Calculated properties

KSr₂USe₅ [#71] | r²SCAN+rVV10 | effective electron mass in the a direction 3.5 m₀ | c-axis electron effective mass 5.7 m₀ | me*[010] 11 m₀
LaCu₂ScO₂Se₂ [#99] | r2SCAN | electron effective mass in the ab plane 1.6 m₀ | c-axis electron effective mass 0.65 m₀